NiLa<sub>2</sub>SrTe<sub>5</sub> (space group Pnma) / r2SCAN meta-GGA / net magnetization 0.00 μB/atom